We ran PBE on Ni2MnGa (Fm-3m) and found that its cell volume V is 195.7 Å³ and its number of atoms in the cell is 16.
When Ti3Ni5P4 (#6) is calculated with PBE, the cell volume V is 146.2 Å³ and the number of atoms in the cell is 12.
We ran MS-PBEl on Ca2HfZrN4 (#10) and found that its unit cell volume (8 atoms) is 106.6 Å³.
When LiYb2F7 (#35) is calculated with r2SCAN, the unit cell volume (Z = 2) is 320.2 Å³ and the volume per atom is 16.01 Å³.
We ran r2SCAN on HfNbCN (P3m1) and found that its cell volume (8 atoms) is 91.56 Å³.
We ran LDA on CdPo (F-43m) and found that its unit cell volume (Z = 4) is 292.6 Å³.
We ran r2SCAN on Co2P2O7 (#14) and found that its unit-cell volume (22 atoms) is 234.4 Å³.
We ran PET-MAD-S 1.6 (machine-learned potential) on Ti2NbCo9 (#65) and found that its volume of the conventional unit cell (Z = 2) is 271.1 Å³.
We ran r2SCAN on Ca2MgF6 (#136) and found that its unit-cell volume is 252.2 Å³ and its number of atoms in the cell is 18.
We ran PET-OMat-S+D3(BJ) (machine-learned potential) on MgO (I4/m) and found that its conventional cell volume is 227.2 Å³ and its number of formula units Z is 8.
When YSc2InN4 (#123) is calculated with MACE-MPA-0 (machine-learned potential), the conventional cell volume (8 atoms) is 101.8 Å³.
We ran r²SCAN+rVV10 on Ta5Ge3B (#193) and found that its volume of the conventional unit cell is 270.4 Å³ and its number of atoms in the cell is 18.